1. CoLaNi2 in #166: r2SCAN electrons per atom (filled shells, Ni 3d) 8.8, band centre from the Fermi level (filled shells, Ni 3d) -2.17 eV
2. C9H13NO6 in #4: r2SCAN+rVV10 hole mass (along b) 2.7 m_e
3. K2Li14Pb3O14 in Immm: r2SCAN elastic constant (C11) 167 GPa, elastic constant (C12) 48.1 GPa, elastic constant (C13) 61.5 GPa, elastic constant (C22) 122 GPa, elastic constant (C23) 41.1 GPa, elastic constant (C33) 130 GPa
4. Cu7O6Pt in #12: r2SCAN+U shear modulus 21 GPa, Young's modulus 61 GPa
5. Al4Ni5Ru in #156: HSE06 density of states within about 0.2 eV of the Fermi level 0.334 states/eV per atom, spin polarisation near the Fermi level -22.03 %, largest spin moment on one atom 1.150 μB
6. FrO8RhS2 in #2: r2SCAN energy above hull 0.0 meV/atom, density 4.72 g/cm³, formation energy with spin-orbit coupling -1.480 eV/atom
7. Au2CaGeS2Se2 in #5: r2SCAN and r2SCAN+rVV10 (remark: signs depend on the cell's orientation) Pockels coefficient (r61) -0.39 pm/V, Pockels coefficient (r52) -0.05 pm/V
8. Be(OH)2 in P212121, holes: r2SCAN with spin–orbit coupling Seebeck coefficient at 600 K (doping 1e+18 per cm³) 848 μV/K, Seebeck coefficient at 600 K (doping 1e+19 per cm³) 650 μV/K, Seebeck coefficient at 600 K (doping 1e+20 per cm³) 453 μV/K, Seebeck coefficient at 600 K (doping 1e+21 per cm³) 266 μV/K
9. monoclinic Ag2CO3: r2SCAN elastic constant (C44) 27.0 GPa, elastic constant (C55) 24.3 GPa, elastic constant (C66) 7.8 GPa, elastic constant (C15) 14.1 GPa, elastic constant (C25) 28.8 GPa, elastic constant (C35) 35.5 GPa
10. NSbTi3 in #63: r2SCAN unscreened plasma energy of free electrons 2.48 eV, least unscreened plasma energy over polarisations 1.77 eV, lowest plasmon 17.65 eV, plasmonic quality −ε1/ε2 at 633 nm 0.07, sunlight absorbed by an opaque piece 44 %, daylight through a 10 nm film 28 %
11. zinc-blende GaP in F-43m, Si on Ga's site next to a vacancy of P: HSE06 (remark: Si_Ga–v_P can rearrange into a lower defect) metastable transition level above valence band (+2/+1) 0.92 eV, metastable transition level below conduction band (+2/+1) 1.32 eV, metastable transition level above valence band (+1/0) 0.75 eV, metastable transition level below conduction band (+1/0) 1.49 eV
12. CaClO in #12: rVV10 (remark: doubtful) mean electron mass 1.32 m_e